Simulation summary

Within rev-vdW-DF2, ZrTi3Se12 in Cm is found to have a cell volume of 697.7 Å³ and a number of formula units Z of 2.
rhombohedral cobalt nickel aluminum silicide Co3NiAlSi3 in R3 was studied in r²SCAN, where its volume of the unit cell (hexagonal axes, 24 atoms) equals 261.4 Å³ and its volume per atom equals 10.89 Å³.
AgInP2Se5S in P1 was studied in LDA, where its cell volume equals 231.7 Å³, its number of atoms in the cell equals 10 and its volume per atom equals 23.17 Å³.
triclinic zirconium titanium vanadium oxide ZrTiV2O8 in P1 was studied in MACE-MPA-0 (machine-learned potential), where its cell volume equals 133.2 Å³ and its number of formula units Z equals 1.
Within PBEsol, tetragonal barium nitride BaN2 in I4/mmm is found to have a cell volume of 106.4 Å³ and a number of formula units Z of 2.
rocksalt CZr was studied in r²SCAN, where its unit cell volume equals 104.7 Å³, its number of atoms in the cell equals 8 and its volume per atom equals 13.09 Å³.
Within PBEsol, D022 MoNi3 in I4/mmm is found to have a unit cell volume of 91.55 Å³ and a number of atoms in the cell of 8.
monoclinic MgS3Se2Sn4 in Cm was studied in LDA, where its cell volume (20 atoms) equals 469.5 Å³.
Within PET-OMat-S+D3(BJ) (machine-learned potential), monoclinic GeLi2MgS2Se2 in C2 is found to have a cell volume (Z = 2) of 349.5 Å³.
orthorhombic Pb3S4SrTe4Zr2 in Amm2 was studied in PBEsol, where its unit cell volume equals 790.3 Å³ and its number of atoms in the cell equals 28.
Within PET-MAD-S 1.6 (machine-learned potential), Sc3Pd2Ag in P4/mmm is found to have a unit cell volume (Z = 1) of 111.3 Å³.
Within r²SCAN, rhombohedral aluminum titanium nitride AlTi4N5 in R-3m is found to have a conventional cell volume (hexagonal axes) of 555.6 Å³ and a number of atoms in the cell of 60.
cubic TaRu2Zn intermetallic in Fm-3m was studied in r²SCAN, where its unit cell volume equals 231.7 Å³, its number of formula units Z equals 4 and its volume per atom equals 14.48 Å³.
Within r²SCAN, BaNi3Au2 in P6/mmm is found to have a unit cell volume of 107.9 Å³ and a number of atoms in the cell of 6.
Within r²SCAN, trigonal scandium oxide Sc2O in P-3m1 is found to have a cell volume of 46.20 Å³, a number of formula units Z of 1 and a volume per atom of 15.40 Å³.
ordered Hf0.5Zr0.5O2 in C2/m was studied in PBE, where its unit cell volume (24 atoms) equals 264.6 Å³.
Within PET-OMat-S+D3(BJ) (machine-learned potential), monoclinic aluminum chloride AlCl3 in C2/m is found to have a cell volume V of 356.2 Å³, a number of formula units Z of 4 and a volume per atom of 22.26 Å³.
Within PET-OMat-S (machine-learned potential), orthorhombic ordered Zr0.5Ti0.5O2 in P2_12_12 is found to have a unit cell volume of 139.5 Å³ and a number of atoms in the cell of 12.
RbKLa2Te4 in C2/m was studied in PBE, where its conventional cell volume equals 652.2 Å³ and its number of formula units Z equals 2.
Within PET-MAD-S 1.6 (machine-learned potential), hexagonal yttrium germanide YGe2 in P6/mmm is found to have a volume of the conventional unit cell (3 atoms) of 64.17 Å³ and a volume per atom of 21.39 Å³.
monoclinic rubidium zinc mercury chloride Rb4ZnHgCl8 in Pm was studied in r²SCAN, where its unit cell volume equals 451.3 Å³ and its number of atoms in the cell equals 14.
Within r²SCAN, monoclinic AsBaO3 in P2_1/c is found to have a cell volume of 384.6 Å³ and a number of atoms in the cell of 20.
monoclinic Lu2Se7Si2 in C2/m was studied in SevenNet-0 (machine-learned potential), where its unit cell volume equals 629.9 Å³ and its number of atoms in the cell equals 22.
monoclinic GeNi4PtSi2Ti4 in Pm was studied in PET-OMat-S (machine-learned potential), where its cell volume (Z = 1) equals 166.3 Å³.
Within vdW-DF-cx, Ca2Pd2Cd in Immm is found to have a cell volume of 220.3 Å³ and a number of atoms in the cell of 10.
Within GFN1-xTB (tight binding), monoclinic ordered Ga0.5Al0.5As in Cc is found to have a unit cell volume of 729.5 Å³, a number of atoms in the cell of 32 and a volume per atom of 22.80 Å³.
monoclinic magnesium phosphide MgP4 in P2_1/c was studied in BEEF-vdW, where its cell volume (Z = 2) equals 199.6 Å³ and its volume per atom equals 19.96 Å³.
Within r2SCANh, UWO6 in R-3 is found to have a unit cell volume (hexagonal axes) of 352.6 Å³ and a number of formula units Z of 3.
rhombohedral CN4Ti4V in R3m was studied in PET-OMat-S (machine-learned potential), where its unit cell volume (hexagonal axes, 30 atoms) equals 286.3 Å³ and its volume per atom equals 9.542 Å³.
Within PBEsol, orthorhombic platinum boride PtB2 in Pmmn is found to have a volume of the unit cell of 58.88 Å³ and a number of atoms in the cell of 6.
monoclinic gallium indium nitride GaIn2N3 in Cc was studied in r²SCAN, where its unit cell volume equals 338.6 Å³ and its number of atoms in the cell equals 24.
Within SevenNet-l3i5 (machine-learned potential), tetragonal copper cobalt hafnium selenide Cu2CoHfSe4 in I-42m is found to have a cell volume V (16 atoms) of 367.0 Å³.